Calculated properties

YNiAl4Sn2 [R-3m, no. 166] was studied in PET-OMat-S (machine-learned potential), where its bulk modulus B0 equals 72 GPa.
SnGeSe2 [Pmc21, no. 26] was studied in r²SCAN+rVV10, where its Sn 5s electron count per atom (filled states) equals 1.8, its occupied Sn 5s band centre relative to the VBM equals -5.71 eV, its Sn 5p electron count per atom (filled states) equals 1.8, its Ge 4s electron count per atom (filled states) equals 1.8, its occupied Ge 4s band centre relative to the VBM equals -6.98 eV and its Ge 4p electron count per atom (filled states) equals 2.1.
Hg2Zn4SeTe5 [P3m1, no. 156] was studied in r²SCAN, where its G_Hill equals 19.77 GPa, its Hill-averaged Young's modulus equals 52.02 GPa, its c11 equals 75.05 GPa, its c12 equals 32.14 GPa and its c13 equals 29.57 GPa.
As measured, VN (Fm-3m) has a Debye temperature of 420 K (B1, calorimetric, computed per mole of metal atoms, not per mole of all atoms, low-temperature specific heat). cubic VN was studied in vdW-DF3-opt2, where its longitudinal velocity of sound equals 9.37 km s⁻¹, its vT equals 5.12 km s⁻¹ and its TD equals 822 K.